Q: What does PET-MAD-S 1.6 (machine-learned potential) give for SnS2 in Pbca?
A: The conventional cell volume is 524.6 Å³ and the number of formula units Z is 8.

Task: estimate the DFT-PBEsol result for SrMgSi3 in I-4m2.
Answer: cell volume (10 atoms) 205.0 Å³

Task: estimate the DFT-PBEsol result for Ba2AuAs in R-3m.
Answer: cell volume V (hexagonal axes) 432.1 Å³ and number of atoms in the cell 12

Task: estimate the HSE03 result for CdSnSSe in R-3m.
Answer: unit cell volume (hexagonal axes, 24 atoms) 572.7 Å³ and volume per atom 23.86 Å³

Q: What does DFT-r2SCAN give for La8AgAl2 in Immm?
A: The conventional cell volume (Z = 2) is 689.5 Å³ and the volume per atom is 31.34 Å³.

Q: What does SevenNet-l3i5 (machine-learned potential) give for MgMnTe2 in Cm?
A: The unit cell volume (Z = 2) is 268.3 Å³ and the volume per atom is 33.54 Å³.

Task: estimate the rVV10 result for C6H4F8N2O6 in P-1.
Answer: unit-cell volume 271.9 Å³, number of atoms in the cell 26 and volume per atom 10.46 Å³

Q: What does DFT-r2SCAN give for kagome Fe3Sn2 in R-3m?
A: The volume of the unit cell (hexagonal axes, 30 atoms) is 490.8 Å³.

Q: What does PBE+D3(BJ) give for MoVS4 in P-6m2?
A: The unit cell volume is 101.2 Å³ and the number of formula units Z is 1.

Task: estimate the r2SCAN-L result for Y2Au2Te in Amm2.
Answer: volume of the conventional unit cell (10 atoms) 267.6 Å³

Task: estimate the N12 result for ordered Mg0.25Cd0.5Zn0.25Se in Cm.
Answer: unit-cell volume (16 atoms) 419.8 Å³ and volume per atom 26.24 Å³

Task: estimate the DFT-PBE result for ZnSiF6 in R-3.
Answer: volume of the unit cell (hexagonal axes) 289.0 Å³, number of formula units Z 3 and volume per atom 12.04 Å³

Q: What does DFT-r2SCAN give for Fe3TiO8 in Immm?
A: The unit cell volume (Z = 2) is 240.7 Å³.

Q: What does DFT-r2SCAN give for Ca3CdON2 in P4/mmm?
A: The cell volume is 112.6 Å³, the number of formula units Z is 1 and the volume per atom is 16.09 Å³.

Q: What does r2SCAN+U give for Mg3CrV16O36 in P1?
A: The cell volume (Z = 1) is 650.2 Å³ and the volume per atom is 11.61 Å³.

Task: estimate the SevenNet-0 (machine-learned potential) result for Ag6TeO6 in R-3 (remark: doubtful: it relaxed to a cell whose proportions differ from the given one's by over 8%).
Answer: cell volume (hexagonal axes, 39 atoms) 603.3 Å³ and volume per atom 15.47 Å³

Task: estimate the DFT-PBEsol result for LiNbO3 in C2/m.
Answer: unit cell volume (Z = 4) 237.9 Å³

Q: What does PET-MAD-S 1.6 (machine-learned potential) give for Ru3Pt2NiAl2 in P4/mmm?
A: The cell volume (8 atoms) is 107.5 Å³ and the volume per atom is 13.43 Å³.

Q: What does DFT-r2SCAN give for ScPO4 in Cmmm?
A: The cell volume (Z = 2) is 114.5 Å³.

Q: What does DFT-PBE give for PbBi2Te4 in I-4m2?
A: The unit cell volume (Z = 2) is 526.4 Å³.

Task: estimate the r2SCAN+D3(BJ) result for Mg3S2Se in Immm.
Answer: unit cell volume 218.3 Å³ and number of formula units Z 2

Task: estimate the MACE-MPA-0 (machine-learned potential) result for InGaTe3 in C2.
Answer: unit cell volume 701.6 Å³ and number of formula units Z 4

Task: estimate the DFT-PBEsol result for CdI2-type TiCl2.
Answer: unit-cell volume 60.96 Å³, number of formula units Z 1 and volume per atom 20.32 Å³

Q: What does PET-OMat-S (machine-learned potential) give for CuBC4N4 in P-43m?
A: The unit cell volume is 160.3 Å³, the number of formula units Z is 1 and the volume per atom is 16.03 Å³.

Task: estimate the DFT-PBEsol result for Ag2PdPbO4 in I-4m2.
Answer: unit cell volume 213.6 Å³ and number of atoms in the cell 16

Task: estimate the PET-MAD-S 1.6+D3(BJ) (machine-learned potential) result for Br in I4/m.
Answer: volume of the conventional unit cell 560.8 Å³ and number of atoms in the cell 16

Q: What does r2SCAN+rVV10 give for CdI2-type FeI2?
A: The cell volume is 93.28 Å³ and the number of atoms in the cell is 3.

Q: What does SOGGA11 give for SrAu2Sn in R-3m?
A: The unit-cell volume (hexagonal axes, Z = 3) is 329.1 Å³.

Q: What does PBE+D3(BJ) give for ordered WSe1.25Te0.75 in P3m1?
A: The cell volume V (12 atoms) is 255.9 Å³ and the volume per atom is 21.32 Å³.

Q: What does PET-MAD-S 1.6+D3(BJ) (machine-learned potential) give for MgBe3Po4 in P-43m?
A: The unit cell volume (Z = 1) is 218.2 Å³ and the volume per atom is 27.27 Å³.

Task: estimate the MACE-MPA-0 (machine-learned potential) result for AgSbSSe in R3m.
Answer: volume of the unit cell (hexagonal axes, 12 atoms) 352.5 Å³

Q: What does rVV10 give for ordered W0.4Mo0.6S1.8Se0.2 in Cm?
A: The volume of the unit cell is 564.1 Å³ and the number of atoms in the cell is 30.